DFT results

formula & symmetry & case & method & remark & result \\
\hline
Li$_{2}$AcPuO$_{6}$ & R$\bar{3}$, No. 148 & - & r2SCAN & - & volume per atom 13.9 Å³/atom \\
Ba$_{3}$Cu$_{2}$O$_{5}$ & Immm, No. 71 & - & r2SCAN & - & maximum local magnetic moment 0.44 Bohr magnetons; magnetization 0.00 T; energy gain of the FM state over the most stable alternative spin configuration -70 meV per magnetic atom \\
crystalline HfTi on amorphous HfO2 with 4.5 O/nm² between them & - & - & r²SCAN with HSE06 band edges & a learned potential made the glass; doubtful & barrier height Φ$_{Bp}$ 4.494 eV \\
Sr$_{2}$CdSb$_{2}$ & Cmc2$_{1}$, No. 36 & ε_[001] = +0.5%, uniaxial & r2SCAN & - & lowest zone-center optical phonon frequency (negative if imaginary) 52.02 cm^-1 \\
MgIn6Ga8 & R-3 & - & r2SCAN & - & absorptive part of the interband relative permittivity at 3 eV 7.4; absorptive part of the interband relative permittivity at 5 eV 1.5 \\
ordered InSe$_{0.5}$S$_{0.5}$ & R3m, No. 160 & - & r²SCAN with spin–orbit coupling & The undoped crystal's own electrons and holes change the coefficient by 10 μV/K or more up to 10¹⁸ per cm³ at 300 K, up to 10¹⁹ at 600 K and up to 10²⁰ at 900 K, and the second set's often at heavier doping and lower temperature too. Those values, of which some even have their sign reversed, hang on the gap, and on giving electrons and holes the same relaxation time. r2SCAN usually makes a gap too narrow. HSE06 gives these bands a gap of 0.49 eV & intrinsic σ/τ at 300 K 0.020 ×10¹⁸ per Ω m s; intrinsic σ/τ at 600 K 0.73 ×10¹⁸ per Ω m s; intrinsic σ/τ at 900 K 3.2 ×10¹⁸ per Ω m s \\
ordered Cd$_{2}$Sn$_{0.5}$Si$_{0.5}$O$_{4}$ & F$\bar{4}$3m, No. 216 & - & PET-OMAD-S (machine-learned potential) & - & volume per atom 12.8 Å³/atom \\
film of Fm$\bar{3}$m TaC(100) on P6$_{3}$/mmc WS$_{2}$(0001) & - & - & r²SCAN+rVV10 with HSE06 band edges & this method failed a lab check: a barrier's change between two metals on one substrate & barrier height Φ$_{Bn}$ 0.318 eV; barrier height Φ$_{Bp}$ 1.19 eV \\
La$_{6}$PtO$_{12}$ & R$\bar{3}$, No. 148 & - & r²SCAN with spin–orbit coupling & - & anisotropy constant K 2.12 MJ/m³; E$_{MCA}$ 4.0 meV per magnetic atom; spin-only magnetisation 0.08 T \\
P63/mmc Ti3Al(10-10) on I4/mmm TiGa3(101) & - & - & r²SCAN+rVV10 & - & ideal work of separation (W$_{sep}$) 3.69 J/m^2; shortest distance across the interface 2.50 Å; junction contact potential -0.92 eV \\
LiNCO & R3m, No. 160 & - & G0W0+BSE & - & lowest direct exciton binding energy 2.451 eV; energy of the lowest optically active exciton 6.400 eV; n$_{BSE}$(589 nm) 1.593 \\
CsAuC$_{2}$ & P4/mmm, No. 123 & - & HSE06 & - & calculated E$_{g}$^dir 2.78 eV; calculated band gap with SOC 2.44 eV; calculated minimum vertical band gap in the presence of SOC 2.48 eV \\
Cs4Ag3NpBr12 & Im-3m & - & r²SCAN+U & - & Drude plasma energy ħΩ_p 1.32 eV; r.m.s. Fermi speed 3.54 ×10⁵ m/s; ρλ 102 ×10⁻¹⁶ Ω m²; current spin polarisation P 4 % \\
I41/amd HfSiO4(100) on F-43m AlSb(110) & - & - & r²SCAN+rVV10 & - & ideal work of separation (W$_{sep}$) 1.23 J/m^2; shortest distance across the interface 1.83 Å; interfacial dipole -0.77 eV \\
Mn3Fe & Pmmm & - & r²SCAN, for the best-conducting or the mean polarisation & above a zero of ε1 at 1.82 eV that is too damped to count & E$_{pl}$ of the lowest plasmon mode (best-conducting or average polarization) 14.76 eV \\
K$_{3}$Ca$_{2}$HfO$_{6}$ & C2/m, No. 12 & - & r2SCAN & - & Curie temp. 98 K; T$_{ord}$ (mean field) 133 K; T$_{CW}$ 133 K; bandwidth of the spin-wave dispersion 746 meV \\
CrRh$_{5}$Cu$_{2}$ & I4/mmm, No. 139 & - & r2SCAN & - & λ$_{dip}$ (reflectance) 400 nm; minimum reflectance of the dip 67 % \\
F$\bar{4}$3m TaRuSb(110)/F$\bar{4}$3m AlSb(110) stack & - & - & r²SCAN+rVV10 & - & ideal work of separation (W$_{sep}$) 2.29 J/m^2; shortest distance across the interface 2.67 Å; interfacial dipole 0.20 eV \\
TiNb$_{2}$Rh & P4mm, No. 99 & - & r2SCAN & - & real permittivity ε′ at 633 nm -9.1; imaginary part of the relative permittivity at 633 nm 26 \\
Pt$_{12}$Zn$_{3}$Ge & P4/mmm, No. 123 & - & r2SCAN & - & formation energy -0.34 eV per atom \\
Cu2BeSiS4 & I-42m & Si on Be's site & HSE06 & further charges may be stable & (+/2+) thermodynamic transition level above the valence band edge 0.89 eV; (+/2+) thermodynamic transition level below the conduction band edge 1.82 eV; (0/+) thermodynamic transition level above the valence band edge 1.22 eV; (0/+) thermodynamic transition level below the conduction band edge 1.49 eV; (2-/0) thermodynamic transition level above the valence band edge 1.98 eV; (2-/0) thermodynamic transition level below the conduction band edge 0.73 eV \\
SrLaFeTcO$_{6}$ & P4/mmm, No. 123 & - & r²SCAN+U & - & bulk elastic modulus 183 GPa \\
Ti$_{2}$FeCu & P4/mmm, No. 123 & - & r2SCAN & - & bulk elastic modulus 171 GPa \\
Rb2PdO2 & Immm & - & r2SCAN & - & ΔE$_{hull}$ 0.0 meV/atom; cohesive energy E$_{c}$ 3.37 eV per atom; density ρ 5.74 g/cc \\
La$_{4}$As$_{2}$S$_{9}$ & Pbcn, No. 60 & - & r²SCAN with spin–orbit coupling & - & spin-splitting energy ΔE (VB) 0.00 meV; valence-band linear Rashba/Dresselhaus spin-splitting coefficient 0.00 eV Å; spin splitting of the conduction band 0.00 meV; spin-splitting coefficient α$_{CB}$ 0.00 eV Å \\
Sc$_{4}$Rh$_{3}$Au & P4/mmm, No. 123 & - & r2SCAN & - & ρλ figure of merit along the worst transport axis 16.2 ×10⁻¹⁶ Ω m² \\
film of VIr on β-Ga$_{2}$O$_{3}$(100) & - & - & r2SCAN & - & energy per unit interface area 1.19 J/m^2 \\
Y4InN3 & Cmcm & - & r2SCAN & - & density ρ 6.06 g/cc; decomposition energy (negative if stable) 35 meV/atom; cohesive energy E$_{c}$ 5.75 eV per atom; DOS at E$_{F}$ 0.23 per eV per atom \\
K3BiPu2Se6 & C2/m & - & r²SCAN+rVV10 & - & mean Bader effective charge Q$_{B}$ of K 0.80 e; mean Bader effective charge Q$_{B}$ of Bi 1.20 e; mean Bader effective charge Q$_{B}$ of Pu 1.74 e; mean Bader effective charge Q$_{B}$ of Se -1.18 e \\
RbKSiTeS$_{2}$ & C2/m, No. 12 & - & HSE06 & - & calculated E$_{g}$^dir 3.09 eV; calculated band gap with SOC 2.95 eV; calculated minimum vertical band gap in the presence of SOC 2.95 eV \\
Ta2RuCo5 & Cmmm & Pd substituting for Ru, 1 in 4 & r2SCAN & - & a 7.322 Å; lattice constant b 7.305 Å; length of lattice vector c 3.654 Å; average of the 12 shortest interatomic distances from the doping site 2.615 Å; relative change in volume per atom 0.180 % \\
monoclinic hafnium oxide & P2$_{1}$/c, No. 14 & Sr$_{Hf}$-Ta$_{Hf}$ complex & HSE06 & - & (-/0) thermodynamic transition level above the valence band edge 0.92 eV; (2-/-) thermodynamic transition level above the valence band edge 5.00 eV \\